Simulation summary

We ran r²SCAN shifted to the HSE06 gap on CsH2F3 (space group P212121) and found that its onset of direct absorption at 1 per μm is 9.66 eV, its calculated onset above band gap is 0.40 eV, its onset of direct absorption at 10 per μm is 10.36 eV, its direct absorption at 589 nm is 0.00 per μm and its efficiency of an ideal solar cell 0.5 μm thick by direct absorption is 0.0 %.
We ran r²SCAN+U+rVV10 shifted to the HSE06 gap on Ca<sub>2</sub>MnBr<sub>6</sub> (space group C2/m) and found that its onset of direct absorption at 1 per μm is 5.38 eV, its calculated onset above band gap is 0.66 eV, its onset of direct absorption at 10 per μm is 5.74 eV, its direct absorption at 589 nm is 0.00 per μm and its efficiency of an ideal solar cell 0.5 μm thick by direct absorption is 0.0 %.
We ran r²SCAN+U shifted to the HSE06 gap on Y<sub>2</sub>AlCrO<sub>6</sub> (space group P2<sub>1</sub>/c) and found that its onset of direct absorption at 1 per μm is 5.32 eV, its calculated onset above band gap is 0.21 eV, its onset of direct absorption at 10 per μm is 6.61 eV, its direct absorption at 589 nm is 0.00 per μm and its efficiency of an ideal solar cell 0.5 μm thick by direct absorption is 0.0 %.
When CuN<sub>2</sub>F<sub>2</sub> (space group C2/m) is calculated with r²SCAN+rVV10 shifted to the HSE06 gap, the onset of direct absorption at 1 per μm is 4.98 eV, the calculated onset above band gap is 0.04 eV, the onset of direct absorption at 10 per μm is 5.93 eV, the direct absorption at 589 nm is 0.00 per μm and the efficiency of an ideal solar cell 0.5 μm thick by direct absorption is 0.0 %.
We ran r²SCAN shifted to the HSE06 gap on Ba2CuF7 (space group C2/c) and found that its onset of direct absorption at 1 per μm is 2.95 eV, its calculated onset above band gap is 0.02 eV, its onset of direct absorption at 10 per μm is 3.68 eV, its direct absorption at 589 nm is 0.00 per μm and its efficiency of an ideal solar cell 0.5 μm thick by direct absorption is 3.1 %.
We ran r²SCAN+rVV10 shifted to the HSE06 gap on C<sub>10</sub>H<sub>10</sub>CoI (space group Cmcm) and found that its onset of direct absorption at 1 per μm is 2.87 eV, its calculated onset above band gap is 0.05 eV, its onset of direct absorption at 10 per μm is 4.98 eV, its direct absorption at 589 nm is 0.00 per μm and its efficiency of an ideal solar cell 0.5 μm thick by direct absorption is 5.3 %.
When Na<sub>2</sub>InVF<sub>6</sub> (space group P1) is calculated with r²SCAN+U shifted to the HSE06 gap, the onset of direct absorption at 1 per μm is 3.34 eV, the calculated onset above band gap is 0.06 eV, the onset of direct absorption at 10 per μm is 5.49 eV, the direct absorption at 589 nm is 0.00 per μm and the efficiency of an ideal solar cell 0.5 μm thick by direct absorption is 1.0 %.
We ran r²SCAN shifted to the HSE06 gap on NaMg2(SeO3)2(OH) (space group Pnma) and found that its onset of direct absorption at 1 per μm is 6.09 eV, its calculated onset above band gap is 0.07 eV, its onset of direct absorption at 10 per μm is 6.31 eV, its direct absorption at 589 nm is 0.00 per μm and its efficiency of an ideal solar cell 0.5 μm thick by direct absorption is 0.0 %.
We ran r²SCAN+rVV10 shifted to the HSE06 gap on LiI (space group P63mc) and found that its onset of direct absorption at 1 per μm is 5.50 eV, its calculated onset above band gap is 0.02 eV, its onset of direct absorption at 10 per μm is 6.21 eV, its direct absorption at 589 nm is 0.00 per μm and its efficiency of an ideal solar cell 0.5 μm thick by direct absorption is 0.0 %.
We ran r²SCAN shifted to the HSE06 gap on Na2C2O4N8·3H2O (space group C2) and found that its onset of direct absorption at 1 per μm is 2.95 eV, its calculated onset above band gap is 0.04 eV, its direct absorption at 589 nm is 0.00 per μm and its efficiency of an ideal solar cell 0.5 μm thick by direct absorption is 3.8 %.
When C26H28Cl2CuN4O8 (space group P-1) is calculated with r²SCAN+rVV10 shifted to the HSE06 gap, the onset of direct absorption at 1 per μm is 4.02 eV, the calculated onset above band gap is 0.51 eV, the onset of direct absorption at 10 per μm is 4.78 eV, the direct absorption at 589 nm is 0.00 per μm and the efficiency of an ideal solar cell 0.5 μm thick by direct absorption is 0.1 %.
When TlSO₃Cl (space group R3̄m) is calculated with r²SCAN shifted to the HSE06 gap, the onset of direct absorption at 1 per μm is 5.09 eV, the calculated onset above band gap is 0.09 eV, the onset of direct absorption at 10 per μm is 5.75 eV, the direct absorption at 589 nm is 0.00 per μm and the efficiency of an ideal solar cell 0.5 μm thick by direct absorption is 0.0 %.
We ran r²SCAN shifted to the HSE06 gap on RbNpSbO6 (space group Imma) and found that its onset of direct absorption at 1 per μm is 3.76 eV, its calculated onset above band gap is 0.80 eV, its onset of direct absorption at 10 per μm is 3.96 eV, its direct absorption at 589 nm is 0.00 per μm and its efficiency of an ideal solar cell 0.5 μm thick by direct absorption is 0.4 %.
When Na<sub>2</sub>NiF<sub>5</sub> (space group C2/c) is calculated with r²SCAN+U shifted to the HSE06 gap, the onset of direct absorption at 1 per μm is 4.41 eV, the calculated onset above band gap is 0.66 eV, the onset of direct absorption at 10 per μm is 5.27 eV, the direct absorption at 589 nm is 0.00 per μm and the efficiency of an ideal solar cell 0.5 μm thick by direct absorption is 0.1 %.
When Fr4CaMg3F12 (space group R-3m) is calculated with r²SCAN shifted to the HSE06 gap, the onset of direct absorption at 1 per μm is 8.49 eV, the calculated onset above band gap is 0.06 eV, the onset of direct absorption at 10 per μm is 9.36 eV, the direct absorption at 589 nm is 0.00 per μm and the efficiency of an ideal solar cell 0.5 μm thick by direct absorption is 0.0 %.
When NiSnF<sub>6</sub>·6H<sub>2</sub>O (space group R-3) is calculated with r²SCAN+U+rVV10 shifted to the HSE06 gap, the onset of direct absorption at 1 per μm is 6.10 eV, the calculated onset above band gap is 0.75 eV, the onset of direct absorption at 10 per μm is 7.50 eV, the direct absorption at 589 nm is 0.00 per μm and the efficiency of an ideal solar cell 0.5 μm thick by direct absorption is 0.0 %.
We ran r²SCAN shifted to the HSE06 gap on BeAlH5 (space group C2/c) and found that its onset of direct absorption at 1 per μm is 5.75 eV, its calculated onset above band gap is 0.94 eV, its onset of direct absorption at 10 per μm is 6.65 eV, its direct absorption at 589 nm is 0.00 per μm and its efficiency of an ideal solar cell 0.5 μm thick by direct absorption is 0.0 %.
When K<sub>2</sub>ZnPH (space group P2<sub>1</sub>/m) is calculated with r²SCAN shifted to the HSE06 gap, the onset of direct absorption at 1 per μm is 2.80 eV, the calculated onset above band gap is 0.13 eV, the onset of direct absorption at 10 per μm is 2.84 eV, the direct absorption at 589 nm is 0.00 per μm and the efficiency of an ideal solar cell 0.5 μm thick by direct absorption is 6.7 %.
When PbClF (space group Pnma) is calculated with r²SCAN shifted to the HSE06 gap+SOC, the onset of direct absorption at 1 per μm is 4.57 eV, the calculated onset above band gap is 0.22 eV, the onset of direct absorption at 10 per μm is 4.68 eV, the direct absorption at 589 nm is 0.00 per μm and the efficiency of an ideal solar cell 0.5 μm thick by direct absorption is 0.0 %.
When RbTl<sub>2</sub>VCl<sub>5</sub> (space group Immm) is calculated with r²SCAN+U+rVV10 shifted to the HSE06 gap, the onset of direct absorption at 1 per μm is 3.59 eV, the calculated onset above band gap is 0.11 eV, the onset of direct absorption at 10 per μm is 5.54 eV, the direct absorption at 589 nm is 0.00 per μm and the efficiency of an ideal solar cell 0.5 μm thick by direct absorption is 0.9 %.
When Cs<sub>2</sub>Li<sub>2</sub>SiSe<sub>4</sub> (space group P-1) is calculated with r²SCAN+rVV10 shifted to the HSE06 gap, the onset of direct absorption at 1 per μm is 3.65 eV, the calculated onset above band gap is 0.34 eV, the onset of direct absorption at 10 per μm is 4.10 eV, the direct absorption at 589 nm is 0.00 per μm and the efficiency of an ideal solar cell 0.5 μm thick by direct absorption is 0.8 %.
We ran r²SCAN+U+rVV10 shifted to the HSE06 gap on VF4 (space group P21/c) and found that its onset of direct absorption at 1 per μm is 4.12 eV, its calculated onset above band gap is 0.09 eV, its onset of direct absorption at 10 per μm is 4.94 eV, its direct absorption at 589 nm is 0.00 per μm and its efficiency of an ideal solar cell 0.5 μm thick by direct absorption is 0.0 %.
When LaWBO<sub>6</sub> (space group P2<sub>1</sub>) is calculated with r²SCAN shifted to the HSE06 gap, the onset of direct absorption at 1 per μm is 5.81 eV, the calculated onset above band gap is 0.32 eV, the onset of direct absorption at 10 per μm is 6.17 eV, the direct absorption at 589 nm is 0.00 per μm and the efficiency of an ideal solar cell 0.5 μm thick by direct absorption is 0.0 %.
We ran r²SCAN+U shifted to the HSE06 gap on Mg<sub>6</sub>MnFeO<sub>8</sub> (space group P4/mmm) and found that its onset of direct absorption at 1 per μm is 4.15 eV, its calculated onset above band gap is 1.29 eV, its onset of direct absorption at 10 per μm is 4.94 eV, its direct absorption at 589 nm is 0.00 per μm and its efficiency of an ideal solar cell 0.5 μm thick by direct absorption is 0.1 %.